First-principles data

With r2SCAN, we obtain for PuCr2Tl3S6 (No. 12) a cell volume V (24 atoms) of 545.3 Å³.

Calculations on ordered Nb3Se0.75S0.25 (No. 202) with SevenNet-l3i5 (machine-learned potential) yield a cell volume V (64 atoms) of 1082 Å³ and a volume per atom of 16.90 Å³.

Calculations on AuAlS2 (I-42d) with r2SCAN yield a cell volume V (Z = 4) of 333.1 Å³.

Calculations on zinc-blende GaN (No. 216) with PET-OMat-S (machine-learned potential) yield a cell volume V of 94.06 Å³, a number of formula units Z of 4 and a volume per atom of 11.76 Å³.

Calculations on LuNaTe2 (No. 166) with PET-OMAD-S+D3(BJ) (machine-learned potential) yield a cell volume V (hexagonal axes) of 335.7 Å³, a number of formula units Z of 3 and a volume per atom of 27.97 Å³.

With SevenNet-0 (machine-learned potential), we obtain for wurtzite HgSe (No. 186) a cell volume V of 123.6 Å³, a number of atoms in the cell of 4 and a volume per atom of 30.89 Å³.

With PBE, we obtain for AgAuNa6O4 (No. 65) a cell volume V of 893.5 Å³, a number of atoms in the cell of 48 and a volume per atom of 18.62 Å³.

Calculations on VTiO4 (No. 31) with r2SCAN yield a cell volume V (Z = 2) of 121.7 Å³ and a volume per atom of 10.14 Å³.

Calculations on BaGeO3 (No. 186) with PBEsol yield a cell volume V of 141.0 Å³ and a number of formula units Z of 2.

With PBEsol, we obtain for ZnAg2Sm (No. 15) a cell volume V (16 atoms) of 327.8 Å³ and a volume per atom of 20.49 Å³.

With HSE06, we obtain for ordered Sr0.5Ca0.5As2 (No. 12) a cell volume V of 297.2 Å³ and a number of atoms in the cell of 12.

With Stillinger-Weber (force field), we obtain for ZnTe (F-43m) a cell volume V of 227.1 Å³ and a number of atoms in the cell of 8.

Calculations on Na4OBr2 (No. 139) with r2SCAN yield a cell volume V (Z = 2) of 296.8 Å³ and a volume per atom of 21.20 Å³.

Calculations on Sn2Co2Pd (No. 51) with MACE-MPA-0 (machine-learned potential) yield a cell volume V (10 atoms) of 159.9 Å³ and a volume per atom of 15.99 Å³.

Calculations on AuCaAs (No. 189) with PBEsol+D3(BJ) yield a cell volume V (9 atoms) of 175.4 Å³.

Calculations on CuCs2AsI6 (No. 225) with PBE yield a cell volume V of 1565 Å³ and a number of formula units Z of 4.

Calculations on LiGeSiN3 (Cc) with r2SCAN+rVV10 yield a cell volume V of 246.7 Å³ and a number of formula units Z of 4.

With r2SCAN, we obtain for rock-salt InN a cell volume V of 101.3 Å³ and a number of formula units Z of 4.

Calculations on Ga2In3NSb4 (No. 44) with PBEsol yield a cell volume V of 550.1 Å³ and a number of atoms in the cell of 20.

With PBEsol, we obtain for RbCsAs2F8 (No. 5) a cell volume V of 482.0 Å³ and a number of formula units Z of 2.

Calculations on Al2Ta3C (No. 213) with r2SCAN yield a cell volume V (24 atoms) of 351.1 Å³ and a volume per atom of 14.63 Å³.

Calculations on Sn8CuAg (No. 21) with AM05 yield a cell volume V of 481.9 Å³ and a number of formula units Z of 2.

Calculations on Mn3Nb2Sc (No. 123) with PBEsol yield a cell volume V of 85.83 Å³, a number of atoms in the cell of 6 and a volume per atom of 14.30 Å³.

Calculations on Zn2TbGdAs2O2 (No. 99) with r2SCAN yield a cell volume V (Z = 1) of 139.3 Å³ and a volume per atom of 17.41 Å³.